BaNiIO6 in P312 was studied in DFT-r2SCAN, where its volume equals 15 Å³ per atom.
Within DFT-r2SCAN, TiNiZnIn in F-43m is found to have a wavelength (dip in reflectance) of 610 nm and a reflectance (dip in reflectance) of 41 %.
GaY2Zn in Fm-3m, No. 225 was studied in DFT-r2SCAN, where its calculated band gap equals 0.0 eV.
C24H20O4PRe in I-4, No. 82 was studied in r2SCAN+rVV10, where its mean Bader charge (Re) equals 2.90 e, its mean Bader charge (H) equals 0.08 e, its mean Bader charge (C) equals -0.15 e, its mean Bader charge (P) equals 2.81 e and its mean Bader charge (O) equals -0.96 e.
Within DFT-HSE06, a Si_Ga center (site 1 of 2) in ordered Ga0.75Al0.25As in P-4m2, No. 115 (doped with 16.7% silicon) (remark: doubtful: the k-mesh, or the interpolation on it, may be too coarse) is found to have a calculated gap between filled and empty levels of 0.000 eV.
Within DFT-r2SCAN, Nd4Si2O7S3 in I41/amd is found to have a nearest neighbours (Si–O) of 1.63 Å, a nearest neighbours (Nd–O) of 2.39 Å and a nearest neighbours (Nd–S) of 2.86 Å.
O on N's site next to interstitial N in wurtzite AlN in P63mc was studied in DFT-HSE06, where its net spin moment (charge 0) equals 0 μB.
ScZr3Ni8 in R3m was studied in DFT-r2SCAN, where its interband ε2 (0.5 eV) equals 76, its interband ε2 (0.75 eV) equals 62, its interband ε2 (1 eV) equals 46, its interband ε2 (1.25 eV) equals 53, its interband ε2 (1.5 eV) equals 51 and its interband ε2 (2 eV) equals 25.
ordered Mg0.75Zn0.25Cl2 in R-3m, No. 166 was studied in r2SCAN + spin-orbit coupling, where its valence spin splitting equals 0.00 meV, its valence spin splitting coefficient α equals 0.00 eV Å, its conduction spin splitting equals 0.00 meV and its conduction spin splitting coefficient α equals 0.00 eV Å.
P-3m1 MgBr2(0001) on I4/mmm Na4OI2(001) was studied in r2SCAN+rVV10, where its work of separation equals 0.15 J/m², its shortest distance across equals 3.89 Å and its interface dipole equals -0.07 eV.
Within DFT-r2SCAN, Ba4Ru3O10 in I4/mmm is found to have a mean Bader charge (Ba) of 1.57 e, a mean Bader charge (Ru) of 1.81 e and a mean Bader charge (O) of -1.17 e.
Within r2SCAN + spin-orbit coupling, Fe2Se3 in C2/m is found to have a magnetic anisotropy constant of 0.68 MJ/m³ and a magnetic anisotropy energy of 0.21 meV per magnetic atom.
Within DFT-r2SCAN, amorphous B26Co23Fe51 (remark: a learned potential made the glass; this method failed its lab check) is found to have a vibrational thermal conductivity at 300 K of 0.92 W/(m K).
Within DFT-r2SCAN, Al3Ge2PdSc3 in P-62m, No. 189 is found to have an interband ε2 (0.5 eV) of 31, an interband ε2 (0.75 eV) of 14, an interband ε2 (1 eV) of 22, an interband ε2 (1.25 eV) of 23, an interband ε2 (1.5 eV) of 23 and an interband ε2 (2 eV) of 23.
CdGe2Y2 in P4/mbm, No. 127 was studied in DFT-r2SCAN, where its rms displacement along one axis at 0 K (Y) equals 0.038 Å, its rms displacement along one axis at 0 K (Cd) equals 0.045 Å and its rms displacement along one axis at 0 K (Ge) equals 0.041 Å.
Cl3Zr in P63/mcm, No. 193 was studied in r2SCAN-L, where its energy of formation equals -2.0 eV per atom. In the lab, Cl3Zr (phase not stated) shows a formation enthalpy of -1.85 eV/atom (298 K).